First-principles data

crystal & space group & theory & colour parameter L* & CIELAB a* & yellowness (b*) & C* value in CIELAB color space \\
\hline
Sc$_2$AsTe & P6$_3$/mmc & r2SCAN & 65 & 3 & 0.00 & 3 \\
SnLa$_4$AsSe$_2$ & P2/m & r2SCAN+rVV10 & 62 & 0.00 & -3 & 3 \\